Compound & Symmetry & Method & Result & experiment \\
\hline
Rb3AgSe2O8 & P-3m1 & r2SCAN & m_e* in the ab plane 0.45 m₀; effective electron mass in the c direction 0.65 m₀ & - \\
VAg3Te4 & Pmn21 & r2SCAN+rVV10 & effective electron mass in the c direction 1.1 m₀; electron effective mass along b 2.2 m₀; electron effective mass along [100] 3.2 m₀ & - \\
VMnCa2O6 & P21/m & r2SCAN+U & electron effective mass along b 1.0 m₀; electron effective mass along [101] 1.5 m₀ & - \\
PuHgAc2O8 & P2/m & r2SCAN & electron mass 6° off the a-axis 10 m₀ & - \\
Cs4H2S & I-42d & r2SCAN+rVV10 & m_e* in the ab plane 1.4 m₀; effective electron mass in the c direction 0.52 m₀ & - \\
Ge & Pbcm & r2SCAN & electron effective mass along b 0.13 m₀; electron effective mass along [100] 0.20 m₀; effective electron mass in the c direction 0.41 m₀ & Ge (Fd-3m): electron mass 0.08 m_e (smallest effective mass), electron mass 1.64 m_e (heavy electrons (larger of two masses)) \\
CsYC2O6 & C2/c & r2SCAN & electron mass 10° off the a-axis 0.92 m₀; electron effective mass along b 1.2 m₀; conduction-band effective mass at 10° from the normal to the (001) plane 1.9 m₀ & - \\
ZnBaOTe & P63mc & r2SCAN+rVV10 & m_e* in the ab plane 0.14 m₀; effective electron mass in the c direction 0.97 m₀ & - \\
PdKCsBr4 & Pmmm & r2SCAN+rVV10 & electron effective mass along b 0.54 m₀; effective electron mass in the c direction 0.88 m₀; electron effective mass along [100] 11 m₀ & - \\
Zr2ON2 & C2 & r2SCAN & electron mass 14° off the a-axis 0.97 m₀; electron effective mass along b 2.5 m₀; conduction-band effective mass at 14° from the normal to the (001) plane 2.9 m₀ & - \\
MoLu2O6 & C2/c & r2SCAN & electron m* at 2° relative to the c axis 3.1 m₀ & - \\
EuI2 & P21/c & r2SCAN+rVV10 & electron mass 20° off the a-axis 0.54 m₀; conduction-band effective mass at 20° from the normal to the (001) plane 1.1 m₀; electron effective mass along b 4.9 m₀ & - \\
Be2Rb4Cs2O5 & C2/m & r2SCAN & electron effective mass along b 0.39 m₀; electron mass in a direction 9° away from the perpendicular to the b–c plane 0.40 m₀; electron m* at 9° relative to the c axis 0.42 m₀ & - \\
CuRb2Cl3 & Pnma & r2SCAN+rVV10 & electron effective mass along b 0.34 m₀; effective electron mass in the c direction 0.48 m₀; electron effective mass along [100] 0.51 m₀ & - \\
Ca2(BO3)(OH)·H2O & P1 & r2SCAN & electron m* at 9° relative to [10−1] 0.47 m₀; electron m* at 7° relative to [111] 0.57 m₀; electron m* at 26° relative to [1−10] 0.62 m₀ & - \\
CrMgCaNaSi4O12 & C2 & r2SCAN+U & electron effective mass along [100] 1.9 m₀; electron effective mass along b 2.5 m₀ & - \\
C14H15O22S4Sc3 & P-1 & r2SCAN+rVV10 & conduction-band effective mass at 16° from the normal to the (001) plane 1.8 m₀; electron mass 9° off the a-axis 11 m₀; effective electron mass along b* 31 m₀ & - \\
TiCu4S4 & I-42m & r2SCAN & m_e* in the ab plane 1.6 m₀; effective electron mass in the c direction 0.94 m₀ & - \\
AlAcSeO6 & P312 & r2SCAN & m_e* in the ab plane 0.64 m₀; effective electron mass in the c direction 0.60 m₀ & - \\
TlSc(SO4)2 & C2/m & r2SCAN & electron effective mass along b 1.3 m₀; electron effective mass along [100] 19 m₀ & - \\
LuMnF6 & I4/mmm & r2SCAN+U & m_e* in the ab plane 1.1 m₀ & - \\
PdY6Br10 & P-1 & r2SCAN+rVV10 & electron m* at 19° relative to the c axis 0.43 m₀; electron mass in a direction 20° away from the perpendicular to the b–c plane 0.64 m₀; effective mass of electrons (14° from the normal to the a–c plane) 1.6 m₀ & - \\
Cu7P12S9Br7 & P63mc & r2SCAN & effective electron mass in the c direction 0.76 m₀ & - \\
K2Ni(SO4)2·6H2O & P21/c & r2SCAN+U & electron effective mass along b 28 m₀; effective electron mass in the c direction 49 m₀ & - \\
Nd5O4(TeO3)2Cl3 & C2/m & r2SCAN & electron effective mass along b 0.63 m₀; effective electron mass in the c direction 1.2 m₀; electron effective mass along [100] 35 m₀ & - \\
CuGa2O10Se3 & Pmna & r2SCAN & electron effective mass along [100] 5.8 m₀ & - \\
Cu2ZrTeSe2 & C2/m & r2SCAN & electron effective mass along b 0.40 m₀; electron mass in a direction 16° away from the perpendicular to the b–c plane 1.1 m₀; electron m* at 16° relative to the c axis 4.5 m₀ & - \\
CuSe2Br6 & P-1 & r2SCAN+rVV10 & electron m* at 15° relative to [110] 1.8 m₀; electron m* at 5° relative to the c axis 3.2 m₀; electron m* at 28° relative to [1−10] 5.0 m₀ & - \\
K2UI2Br4 & C2/m & r2SCAN+U & electron mass 6° off the a-axis 9.3 m₀; electron effective mass along b 30 m₀; conduction-band effective mass at 6° from the normal to the (001) plane 42 m₀ & - \\
Zn2GeBr6 & C2/c & r2SCAN+rVV10 & electron mass 6° off the a-axis 0.44 m₀; electron effective mass along b 0.61 m₀; conduction-band effective mass at 6° from the normal to the (001) plane 17 m₀ & - \\
IrCrCl6 & C2 & r2SCAN+U+rVV10 & electron m* at 3° relative to [101] 2.4 m₀; electron effective mass along b 10 m₀; electron m* at 4° relative to [10−1] 25 m₀ & - \\
NpBaCs2O5 & Immm & r2SCAN & electron effective mass along [100] 1.8 m₀; electron effective mass along b 5.0 m₀ & - \\